DFT results

compound & symmetry & system & method & remark & result \\
\hline
cryolite-type Na3ScCl6 & - & - & r²SCAN & - & C11 36.9 GPa; C12 18.9 GPa; C13 13.3 GPa; C22 51.5 GPa; C23 15.0 GPa; C33 42.4 GPa \\
Cs2LiHgBr5 & Cmc21 & - & r²SCAN+rVV10 & - & main component Vzz of the EFG tensor at Li -0.056 ×10²¹ V/m²; modulus of the lithium nuclear quadrupole coupling e²Qq/h 0.054 MHz; highest pure quadrupole resonance frequency of lithium 0.029 MHz \\
SeOF2 & P21 & - & r²SCAN+rVV10 & - & CBM effective mass 3.70 m0 \\
Tl3BiTe4 & I4/mmm & - & r²SCAN & doubtful: the average over energy may be far from the value at the Fermi level itself, and can even change the other way & near-Fermi-level density of states (DOS, window half-width ≈ 0.2 eV) 0.477 states/eV per atom \\
Sc3Ni2Zn3 & P-62m & - & r²SCAN & - & shear modulus 32.5 GPa; elastic modulus (E) 87.6 GPa; Poisson coefficient 0.35; ρ_calc 5.65 g/cm3; incompressibility K 94.8 GPa; elastic anisotropy (universal index) 0.15 \\
CaGa6 & P4/mmm & - & GGA-PBEsol & without LO-TO splitting & maximum zone-center phonon frequency (no LO-TO splitting) 275 cm^-1 \\
Y2In3Al3 & Pmmm & - & r²SCAN & - & atomic volume 22 Å3/atom \\
SrYAuSe3(010) & P21/m & 6.1 Å thick layer & HSE06 & - & mean distance to the closest neighbouring atom 2.683 Å; film thickness measured between the outermost atomic centers 5.279 Å; shortest interatomic contact 2.490 Å \\
BaInGaF6 & P3m1 & - & r²SCAN & - & me* in the ab plane 0.75 m0; electron effective mass me* along the c direction 0.90 m0 \\
Sr6Mg13Sb13 & P-3 & - & r²SCAN & - & ρ_calc 4.09 g/cm3; ΔE vs. competing phases 30 meV/atom; energy of cohesion 2.95 eV/atom; DOS(EF) 0.21 per eV per atom \\
Ga4Sb3As & I-42m & C on Sb's site, site 4d at 0 0.5 0.25 & HSE06 & - & (0/-) defect level above the top of the valence band 0.02 eV; (0/-) defect level below the bottom of the conduction band 0.85 eV \\
Ba4Nb2O9 & P63/m & Ti on Nb's site & HSE06 & - & (+/-) defect level above the top of the valence band 1.50 eV; (+/-) defect level below the bottom of the conduction band 3.65 eV \\
ScZrTi2As2 & I4mm & - & r²SCAN & - & bulk modulus 127 GPa \\
Ba2MgGe2O7 & P-421m & - & r²SCAN & signs depend on the cell's orientation & r41^el -0.02 pm/V; r63^el -0.02 pm/V \\
InGa4NAs4(11-20) & R3m & 5.9 Å thick layer & PET-MAD-S 1.6 (machine-learned potential) & - & E_surf 0.7 J/m2 \\
K2NaMnO4(001) & Fddd & outermost layer K, subsurface Na, from the bulk band edges & r²SCAN+U & - & surface IP 3.6 eV \\
ordered AlAs0.5P0.5 & P-4m2 & - & r²SCAN+rVV10 & - & ρ_calc 3.08 g/cm3; ΔE vs. competing phases 6 meV/atom; energy of cohesion 4.19 eV/atom \\
TiSnGeO6 & P-31c & - & r²SCAN & - & germanium 4s occupation number per atom 0.6; Ge 4s-band center vs. VBM (occupied states) -7.55 eV; germanium 4p occupation number per atom 0.9; Ge 4p-band center vs. VBM (occupied states) -4.58 eV; oxygen 2p occupation number per atom 5.0; O 2p-band center vs. VBM (occupied states) -2.51 eV \\
Si5O(PO4)6 & R-3 & O vacancy, Wyckoff site 18f, x = 0.06, y = 0.21, z = 0.96, optimal growth conditions for forming this defect & r²SCAN with HSE06 band edges & further charges may be stable & defect formation energy at mid-gap 1.67 eV \\
Ni5Sn & C2/m & - & r²SCAN & - & ρ_calc 9.58 g/cm3; ΔE vs. competing phases 56 meV/atom; energy of cohesion 4.45 eV/atom; DOS(EF) 1.05 per eV per atom \\
La4GeP2Se & P2/m & - & GGA-PBEsol & - & atomic volume 27 Å3/atom \\
bixbyite In2O3 & - & Pt_i diffusion, 2+ charge state & HSE06 & r2SCAN's barrier changed by +0.32 eV from the smaller supercell to the larger, so it may not be converged in the cell's size; r2SCAN's value in the smaller cell, where this and the later corrections are taken, differs from the larger cell's by 0.32 eV; In earlier runs, with structures that HSE06 relaxed itself, its barrier was 1.31 eV, so r2SCAN's may not suit this or the later methods; this method missed its lab check & energy barrier for migration in three dimensions 1.21 eV \\
MgAg3ZnAl & Cmcm & - & r²SCAN & - & bulk modulus 92 GPa \\
ordered Cd0.6Zn0.4Se0.2Te0.8 & I-4m2 & - & LDA & - & softest optical mode frequency at q = 0 (negative if unstable) 18.79 cm^-1 \\
Rb2FeF5 & P4/mmm & - & B1WC & - & net magnetization 0.0 μB per atom \\
C26H18Br2N2Ni & P-1 & - & r²SCAN+rVV10 & - & main component Vzz of the EFG tensor at N 1.49 ×10²¹ V/m²; ηQ(N) 0.75; modulus of the nitrogen nuclear quadrupole coupling e²Qq/h 0.736 MHz; highest pure quadrupole resonance frequency of nitrogen 0.690 MHz; main component Vzz of the EFG tensor at Ni -12.7 ×10²¹ V/m²; ηQ(Ni) 0.63 \\
Ca2TaWN5 & Cmc21 & at 600 K & r²SCAN & - & median free path of the heat carriers 4.3 nm; median group speed of heat-conducting phonon modes 2.4 km s⁻¹; median heat-carrier lifetime 1.9 ps \\
Y5Mg24 & I-43m & (100) surface, ending in 2 Mg over 2 Y & r²SCAN & - & E_surf 1.0 J/m2 \\
La2MnZnAs2O2 & P-4m2 & - & r²SCAN & - & highest phonon frequency ω_max 528 cm^-1; highest long-wavelength LO phonon frequency ωLO 520 cm^-1; average phonon frequency 200 cm^-1; equivalent Debye temperature for the first phonon frequency moment 384 K; maximum phonon gap 16 cm^-1; vibrational zero-point energy 37.2 meV/atom \\
Sc6CuSn2 & P-62m & - & r²SCAN & - & mean Bader effective charge QB of Sc 1.28 e; mean Bader effective charge QB of Cu -2.98 e; mean Bader effective charge QB of Sn -2.36 e \\
kalsilite (KAlSiO4) & P63 & - & r²SCAN & - & me* in the ab plane 0.50 m0; electron effective mass me* along the c direction 0.51 m0 \\
LiTaAl2 & P4/mmm & - & r²SCAN & - & atomic volume 15 Å3/atom \\